Simulation summary

CaLa3In4 [P4/mmm] by r2SCAN → net moment 0.06 μB per atom
BaMgSi [Pnma] by r²SCAN+rVV10 → net moment 0.00 μB per atom
Y3ZnGa [Cmcm] by r2SCAN → net moment 0.00 μB per atom
Eu2ZnVO2S2 [P3m1] by r2SCAN → net moment 0.00 μB per atom
Bi2Pt2O7 pyrochlore by r2SCAN → net moment 0.00 μB per atom
CeFeSb2 [C2/m] by r2SCAN → net moment 0.52 μB per atom
Ag3(O2)F2 [C2/m] by r2SCAN → net moment 0.14 μB per atom
FeSc(AsO4)2 [I-4m2] by r²SCAN+U → net moment 0.00 μB per atom
Fe3Pt2Pd [P4/mmm], UUD spin structure by HSE06 → net moment 0.60 μB per atom
Bi2NiO5 [Pna2_1] by r²SCAN+U+rVV10 → net moment 0.00 μB per atom
KTl2VCl6 [R-3] by r²SCAN+U+rVV10 → net moment 0.20 μB per atom
Ni7Sn [P-6m2] by r2SCAN → net moment 0.47 μB per atom